Simulation summary

At the DFT-r2SCAN level, Ga2SbAs [Pmn21] shows a conventional cell volume of 213.2 Å³ and a number of formula units Z of 2.

According to DFT-PBEsol, cubic perovskite CsCaF3 [Pm-3m] has a conventional cell volume of 90.98 Å³ and a number of formula units Z of 1.

At the SOGGA level, RbScS2 [P63/mmc] shows a conventional cell volume of 186.1 Å³, a number of formula units Z of 2 and a volume per atom of 23.26 Å³.

According to DFT-r2SCAN, CaTiOF4 [P21/c] has a conventional cell volume of 395.9 Å³ and a number of formula units Z of 4.

At the HISS+SOC level, YC [F-43m] shows a conventional cell volume of 160.5 Å³ and a number of atoms in the cell of 8.

At the HISS level, La4Y4BiSb3 [I4mm] shows a conventional cell volume of 756.7 Å³, a number of atoms in the cell of 24 and a volume per atom of 31.53 Å³.

At the DFT-r2SCAN level, Sc32MnSb31 [Im-3m] shows a conventional cell volume (128 atoms) of 3027 Å³.

According to r2SCAN+U, tetragonal spinel CoMn2O4 has a conventional cell volume (28 atoms) of 305.2 Å³ and a volume per atom of 10.90 Å³.